| crystal | symmetry | case | functional | remark | result |
|---|---|---|---|---|---|
| C₁₂H₁₄O₄Zn | Cc | - | HSE06 hybrid DFT | - | theoretical E_g (1L) 6.29 eV |
| V₃Ge₀.₇₅As₀.₂₅ | Pm3̄n | configurationally random alloy | r2SCAN meta-GGA | - | mean atomic volume 13.2 A^3/atom |
| FeMo2Te4 | P1 | - | r2SCAN+rVV10 | - | stiffness matrix element C24 5.2 GPa; stiffness matrix element C25 0.9 GPa; stiffness matrix element C26 -8.8 GPa; stiffness matrix element C34 -8.0 GPa; stiffness matrix element C35 0.2 GPa; stiffness matrix element C36 3.4 GPa |
| SnAs2O6F2 | P-3m1 | - | optB86b-vdW | doubtful: it includes the strain energy of another functional's geometry | ΔE_f -1.50 eV atom⁻¹ |
| Mg₆ZrO₈ | Fm3̄m | (100) surface plane, O termination above Mg₄O₂, from the bulk band edges | r2SCAN meta-GGA | - | conduction band minimum below the vacuum level 0.40 eV |
| MgHfPt | Pnma | - | r2SCAN meta-GGA | - | volume-normalised absorption cross-section of a small spherical particle in water over 400–700 nm 17 μm²/μm³; volume-normalised absorption cross-section of a small spherical particle in water over 700–1350 nm 7.3 μm²/μm³ |
| Zn₃Al₅ | P4/mmm | (001) surface plane, half a plane of Zn termination above Zn and Al | r2SCAN meta-GGA | - | workfunction 3.99 eV |
| Mg2Ir5SnSi2 | P4/mbm | - | r2SCAN meta-GGA | - | iridium 5d occupation number per atom 8.3; centre of gravity of the occupied Ir 5d states with respect to the Fermi energy -3.05 eV; tin 5s occupation number per atom 1.4; centre of gravity of the occupied Sn 5s states with respect to the Fermi energy -8.71 eV; tin 5p occupation number per atom 2.8; centre of gravity of the occupied Sn 5p states with respect to the Fermi energy -4.41 eV |
| KLuGeS3 | P21/m | - | r2SCAN+rVV10 | - | E_above_hull 35 meV per atom; E_coh 4.65 eV atom⁻¹; theoretical density 4.17 g/cc |
| WC-type ZrSe | P6̄m2 | - | r2SCAN meta-GGA | - | lowest zone-centre optic mode frequency (negative when imaginary) 227.2 cm⁻¹ |
| half-Heusler MnCoSb | F4̄3m | - | r2SCAN meta-GGA | - | bare intraband plasma frequency ħω_p 3.69 eV; ħω of the lowest plasmon 16.34 eV; total solar absorptance of an opaque surface 52 %; fraction of daylight transmitted by a 10-nm-thick film 22 %; mean imaginary part of the interband dielectric function from 800 to 2500 nm 15 |
| MgRuSi | P4/nmm | - | r2SCAN meta-GGA | - | ΔE_f -0.51 eV atom⁻¹ |
| Sc₂Ni₃Zn | P6₃/mmc | - | r2SCAN meta-GGA | - | mean atomic volume 14.1 A^3/atom |
| Pt₇Ag₄ | C2/m | - | r2SCAN meta-GGA | - | spectral width of the hyperbolic regime 0.00 eV; mean imaginary part of the interband dielectric function from 800 to 2500 nm 67 |
| Ca₃Pb₆Sb₆H | Cm | non-spin-polarized | r2SCAN meta-GGA | - | theoretical density 6.83 g/cc; E_coh 2.95 eV atom⁻¹; total density of states (TDOS) at E_F 0.233 per eV per atom |
| Cu₄Zn₃ | Immm | - | r2SCAN meta-GGA | - | stiffness matrix element C44 90.7 GPa; stiffness matrix element C55 31.2 GPa; stiffness matrix element C66 92.6 GPa |